Crystal & Space group & Method & Remark & Result \\
\hline
AgMg$_2$ScSe$_4$ & Cmmm & r2SCAN+rVV10 & - & cell volume (Z = 2) 337.0 Å³ \\
HfVCo$_2$B$_6$ & C2/m & r2SCAN meta-GGA & - & cell volume 336.2 Å³; number of formula units Z 4 \\
Pd$_9$Au$_2$Hg$_2$InSb$_2$ & Amm2 & r2SCAN meta-GGA & - & cell volume (32 atoms) 570.2 Å³ \\
BaN & C2/m & HSE06 hybrid DFT & - & cell volume (8 atoms) 246.8 Å³ \\
Er2NO & R-3m & DFT (PBEsol) & not the ground state & cell volume (hexagonal axes, 12 atoms) 162.5 Å³ \\
Ga$_4$Al$_2$N$_5$P & P3m1 & DFT-LDA & - & cell volume 144.6 Å³; number of formula units Z 1 \\
Sn$_2$GePb & I$\bar{4}$2d & DFT (PBEsol) & - & cell volume 523.8 Å³; number of formula units Z 4 \\
VCoNi & Imm2 & DFT (PBEsol) & - & cell volume (Z = 2) 65.39 Å³ \\
Hf$_3$ZrTi$_4$Mn$_4$Ru$_4$ & P$\bar{4}$3m & r2SCAN meta-GGA & doubtful & cell volume 245.2 Å³; number of formula units Z 1 \\
MnCoZn$_2$ & I4/mmm & PET-OMat-S (machine-learned potential) & - & cell volume 103.6 Å³; number of formula units Z 2; volume per atom 12.94 Å³ \\
Si2ON2 & Cmc21 & r2SCAN meta-GGA & - & cell volume (20 atoms) 237.4 Å³; volume per atom 11.87 Å³ \\
Bi$_2$SnO$_4$ & P4mm & r2SCAN+rVV10 & - & cell volume 121.7 Å³; number of formula units Z 1 \\
SrPdSi$_3$ & I4mm & HSE06 hybrid DFT & - & cell volume 184.7 Å³; number of formula units Z 2 \\
hexagonal close-packed zinc & - & DFT (PBEsol) & - & cell volume 28.00 Å³; number of atoms in the cell 2; volume per atom 14.00 Å³ \\
As$_2$Te$_6$Cl$_4$ & C2 & r2SCAN+D4 & - & cell volume (24 atoms) 843.1 Å³; volume per atom 35.13 Å³ \\
LiZnAlF$_6$ & Cmmm & r2SCAN meta-GGA & - & cell volume (36 atoms) 371.2 Å³ \\
zinc-blende aluminum phosphide & F$\bar{4}$3m & GFN1-xTB (tight binding) & - & cell volume (8 atoms) 171.9 Å³ \\
ordered Hf$_{0.5}$Zr$_{0.5}$O$_2$ & P4/mmm & PET-OMat-S (machine-learned potential) & - & cell volume (6 atoms) 66.11 Å³ \\
Mo$_2$Ga$_2$C & P6$_3$/mmc & r2SCAN+rVV10+SOC & - & cell volume (Z = 2) 142.7 Å³; volume per atom 14.27 Å³ \\
Al$_7$PAs$_2$Sb$_4$ & R3m & r2SCAN+D4 & - & cell volume (hexagonal axes, 42 atoms) 1090 Å³ \\
NaCl-type yttrium phosphide & - & DFT (PBE) & - & cell volume (8 atoms) 182.0 Å³ \\
Rb$_2$AgInI$_4$ & P2/m & r2SCAN meta-GGA & - & cell volume (Z = 1) 342.9 Å³ \\
gray tin (tin) & - & DFT-LDA & - & cell volume 274.4 Å³; number of atoms in the cell 8 \\
Pd$_2$CuAl & Pmmm & PET-OMAD-S (machine-learned potential) & doubtful: it relaxed to a cell whose proportions differ from the given one's by over 8% & cell volume (4 atoms) 53.64 Å³; volume per atom 13.41 Å³ \\